formula; space group; case; functional; result; lab value
Sr2Au4In3; Cmce; -; r²SCAN; "energy above hull 53 meV/atom; cohesive energy 3.33 eV/atom; states at Fermi level 0.36 per eV per atom; unenhanced Sommerfeld coefficient 7.56 mJ/(mol K²); density 9.97 g/cm³; formation energy with spin-orbit coupling -0.615 eV/atom"; -
Li6ZnO4; P42/nmc; -; r²SCAN; "vibrational entropy (50 K) 4 J/(mol K); vibrational entropy (100 K) 23 J/(mol K); vibrational entropy (200 K) 89 J/(mol K); vibrational entropy (298 K) 157 J/(mol K); vibrational entropy (600 K) 317 J/(mol K); vibrational entropy (1000 K) 450 J/(mol K)"; -
CoSe2; C2/m; at 6 GPa; PBEsol+DMFT; electronic heat capacity coefficient γ 2.541 mJ/(mol K²); CoSe2 (phase not stated) at ambient pressure: Sommerfeld coefficient 11.01 mJ/(mol K²) (polycrystal)
CaCu2ZnGa; Imm2; -; r²SCAN; "energy above hull 85 meV/atom; cohesive energy 3.05 eV/atom; states at Fermi level 0.42 per eV per atom; unenhanced Sommerfeld coefficient 4.95 mJ/(mol K²); density 5.74 g/cm³"; -
CoUSe3; Pnma; -; r²SCAN; "energy above hull 27 meV/atom; cohesive energy 4.59 eV/atom; states at Fermi level 0.28 per eV per atom; unenhanced Sommerfeld coefficient 3.30 mJ/(mol K²); density 8.48 g/cm³; formation energy with spin-orbit coupling -1.033 eV/atom"; -
AgNi2I6; P-31m; -; r2SCAN+U+rVV10; "energy above hull 35 meV/atom; states at Fermi level 0.66 per eV per atom; unenhanced Sommerfeld coefficient 14.04 mJ/(mol K²); density 5.93 g/cm³; formation energy with spin-orbit coupling -0.208 eV/atom"; -
Al3InN4; P-43m; -; r²SCAN; "mean linear thermal expansion coefficient at 300 K 3.262 10⁻⁶/K; mean Grüneisen parameter at 300 K 0.807; heat capacity at constant pressure at 300 K 129.68 J/(mol K); entropy at 298.15 K 101.92 J/(mol K)"; -
VO2(M) (VO2); -; -; r2SCAN+U; "isochoric heat capacity (50 K) 4.5 J/(mol K); isochoric heat capacity (100 K) 18.3 J/(mol K); isochoric heat capacity (200 K) 42.6 J/(mol K); isochoric heat capacity (298 K) 55.8 J/(mol K); isochoric heat capacity (600 K) 69.0 J/(mol K); isochoric heat capacity (1000 K) 72.6 J/(mol K)"; heat capacity 27.96 cal/(mol K) for V2O4 (α, 298 K)
Au7Zn2Ga2; C2/m; -; r²SCAN; "energy above hull 73 meV/atom; cohesive energy 3.07 eV/atom; states at Fermi level 0.28 per eV per atom; unenhanced Sommerfeld coefficient 7.4 mJ/(mol K²); density 13.95 g/cm³; formation energy with spin-orbit coupling -0.115 eV/atom"; -
Ba2RhZn; P21/m; -; r²SCAN; "energy above hull 55 meV/atom; cohesive energy 3.04 eV/atom; states at Fermi level 0.51 per eV per atom; unenhanced Sommerfeld coefficient 4.84 mJ/(mol K²); density 5.56 g/cm³"; -
MnAmSe3; Cmcm; -; r²SCAN; "energy above hull 30 meV/atom; cohesive energy 3.91 eV/atom; states at Fermi level 0.73 per eV per atom; unenhanced Sommerfeld coefficient 8.55 mJ/(mol K²); density 7.93 g/cm³; formation energy with spin-orbit coupling -1.304 eV/atom"; -
V4Mo3Al; R3m; double counting: fixed, bands: r2scan, kelvin: 600; r2SCAN+DMFT at 600 K with a fixed double counting; "magnetic ions' share of the states at the poorer edge of the gap by DMFT, taken as 0 if there is no gap or a wide band sets it 0.00 %; electronic heat capacity coefficient by DMFT 19.2 mJ/(mol K²)"; -
SrMnSn; P4/nmm; -; r²SCAN; "vibrational entropy (50 K) 16.8 J/(mol K); vibrational entropy (100 K) 49.2 J/(mol K); vibrational entropy (200 K) 94.2 J/(mol K); vibrational entropy (298 K) 122.7 J/(mol K); vibrational entropy (600 K) 174.3 J/(mol K); vibrational entropy (1000 K) 212.4 J/(mol K)"; -
Ba4CuAgAu2O8; I4/mmm; at 7.5 GPa; PBEsol+DMFT; electronic heat capacity coefficient γ 19.92 mJ/(mol K²); -
AlB2-type MoB2; -; (11-20) biaxial strain, ε = +1.5%; PBEsol+DMFT; electronic heat capacity coefficient γ 4.275 mJ/(mol K²); unstrained MoB2 (phase not stated): Sommerfeld coefficient 3.39 mJ/(mol K²)
VWSn; I4/mmm; (110) surface, 6.7 Å film; PBEsol+DMFT; electronic heat capacity coefficient γ 22.254 mJ/(mol K²); -
Sr2NbN3; C2/c; -; r²SCAN; "vibrational entropy (50 K) 13.2 J/(mol K); vibrational entropy (100 K) 45.6 J/(mol K); vibrational entropy (200 K) 105.0 J/(mol K); vibrational entropy (298 K) 150.0 J/(mol K); vibrational entropy (600 K) 242.4 J/(mol K); vibrational entropy (1000 K) 315.6 J/(mol K)"; -
NbRh5Zn4; P4/mmm; -; r²SCAN; "energy above hull 94 meV/atom; cohesive energy 4.43 eV/atom; states at Fermi level 0.55 per eV per atom; unenhanced Sommerfeld coefficient 13.0 mJ/(mol K²); density 10.38 g/cm³"; -
RuO2; Pa-3; -; r²SCAN; "lowest optical phonon at the zone centre (negative if imaginary) 214.8 cm⁻¹; mean linear thermal expansion coefficient at 300 K 4.941 10⁻⁶/K; mean Grüneisen parameter at 300 K 1.475; heat capacity at constant pressure at 300 K 53.79 J/(mol K); entropy at 298.15 K 40.77 J/(mol K)"; RuO2 (P42/mnm): linear thermal expansion coefficient 3.6 10⁻⁶/K (polycrystal, 293 K), heat capacity 56.5 J/(mol K) (298 K)
In5Ga2; P4/mbm; -; r²SCAN; "cohesive energy 2.46 eV/atom; states at Fermi level 0.43 per eV per atom; unenhanced Sommerfeld coefficient 7.07 mJ/(mol K²); density 6.89 g/cm³"; -
V2Rh3Si; Cmmm; -; r²SCAN; "energy above hull 54 meV/atom; cohesive energy 5.64 eV/atom; states at Fermi level 0.45 per eV per atom; unenhanced Sommerfeld coefficient 6.42 mJ/(mol K²); density 9.10 g/cm³"; -
Zr3Tc; Immm; -; r²SCAN; "energy above hull 4 meV/atom; cohesive energy 6.07 eV/atom; states at Fermi level 0.84 per eV per atom; unenhanced Sommerfeld coefficient 7.92 mJ/(mol K²); density 7.49 g/cm³"; -
Ba3In2O6; R-3c; -; r2SCAN, harmonic, at constant volume; harmonic heat capacity at 298 K by r2SCAN 240 J/(mol K); -
ZrTa2MoC3; Cm; -; PBEsol+DMFT; electronic heat capacity coefficient γ 2.597 mJ/(mol K²); -